Simulation summary

formula	space group	system	functional	remark	result
Fe2P-type Pt$_{2}$Ge	-	-	r2SCAN meta-GGA	-	ΔH$_{f}$ -0.36 eV atom⁻¹
Ba1 Mn2 O8 P2	I4$_{1}$/acd, no. 142	-	r2SCAN+U	-	magnetic moment per atom 0.00 μ_B/atom
Al3 Cu1 Ru2	P4/mmm, no. 123	-	HISS	-	volume per atom 13.1 A^3/atom
AgAuNiSn	P3m1	-	MACE-MPA-0 (machine-learned potential)	-	ΔH$_{f}$ 0.13 eV atom⁻¹
Cs3CaHg2F9	P-3m1	-	r2SCAN meta-GGA	-	electron density-of-states effective mass 0.55 mₑ; effective density of states for electrons at T = 300 K 1e+19 per cm³; energy offset of the second conduction band from the first 2.28 eV; valence-band hole effective mass 3.0 mₑ; valence band DOS mass 12 mₑ; effective density of states in the valence band at 300 K 1.1e+21 per cm³
Hg3 S4 Tl2	C2/c, no. 15	-	GGA-PBEsol	-	ΔH$_{f}$ -0.23 eV atom⁻¹
TaTi3C2Si2	Pmm2	at 9 GPa	r2SCAN meta-GGA	-	distance from Si to its farthest first-shell neighbor 3.040 Å; volume change -4.858 %
Ba(NO3)Cl	Pnma	Cl on O's site, site 8d at 0.07 0.55 0.35	HSE06 hybrid DFT	further charges may be stable	(0/+1) thermodynamic transition level above the valence band edge 1.81 eV; (0/+1) thermodynamic transition level below the conduction band edge 3.08 eV; (-1/0) thermodynamic transition level above the valence band edge 2.39 eV; (-1/0) thermodynamic transition level below the conduction band edge 2.51 eV